Simulation summary

Mg4BiSb2Te (space group R-3m) was studied in optB86b-vdW, where its magnetic moment equals 0.00 μB/formula unit. MgLa2MoO6 (space group R-3) was studied in PBEsol+SOC (remark: another spin order may be lower), where its total magnetic moment equals 1.99 μB/formula unit. L12-ordered CoPt3 was studied in LDA (VWN), where its total magnetization equals 2.73 μB per formula unit. Within r²SCAN, CaZnGa6 (space group P4/mmm) is found to have a net moment per formula unit of 0.00 μB. HfTeI (space group P-1) was studied in optB86b-vdW, where its total spin moment equals 0.00 μB per formula unit. ScFeGa (space group Imma) was studied in r²SCAN, where its magnetic moment equals 1.65 μB per formula unit. Fe6NiIrAl8 (space group I4/mmm) was studied in BEEF-vdW (remark: doubtful; another spin order may be lower), where its magnetic moment equals 3.18 μB per formula unit. Within r²SCAN+rVV10, ScGeS3 (space group P-31m) is found to have a net moment of 0.00 μB/formula unit.